First-principles data

crystal, space group, theory, remark, result
NbAs, I41md, r2SCAN meta-GGA, -, unit cell volume (Z = 4) 142.0 Å³
LuB₂C₂, "I4/mcm, No. 140", DFT (PBEsol), -, unit cell volume (Z = 4) 190.2 Å³
IrSi, Pm-3m, DFT (PBE), -, unit cell volume (Z = 1) 27.16 Å³; volume per atom 13.58 Å³
half-Heusler ZrRuSb, -, DFT (PBEsol), -, cell volume (Z = 4) 246.5 Å³
α-stannous oxide, -, r2SCAN+rVV10, -, cell volume V (Z = 2) 68.64 Å³
Cs2PdAs2, Cmcm, DFT (PBE), -, volume of the conventional unit cell (Z = 4) 711.8 Å³; volume per atom 35.59 Å³
titanium orthosilicate, "F-43m, No. 216", MACE-MPA-0 (machine-learned potential), doubtful: the cell's symmetry or starting geometry may have kept it from a lower structure, unit cell volume 501.0 Å³; number of atoms in the cell 24; volume per atom 20.87 Å³
Au₈Mg₃, "C2/m, No. 12", r2SCAN meta-GGA, -, unit-cell volume 380.5 Å³; number of atoms in the cell 22
SmMgGa, "P-62m, No. 189", r2SCAN meta-GGA, -, cell volume (Z = 3) 210.9 Å³; volume per atom 23.43 Å³
Zr₃GeO₈, "Pmm2, No. 25", SevenNet-0 (machine-learned potential), -, unit cell volume 138.9 Å³; number of atoms in the cell 12
AuIn2AsS2, I-4m2, r2SCAN meta-GGA, -, unit-cell volume (12 atoms) 306.7 Å³
ordered SrS₀.₂₅Te₀.₇₅, "Cmmm, No. 65", MACE-MPA-0+D3(BJ) (machine-learned potential), -, cell volume 541.0 Å³; number of atoms in the cell 16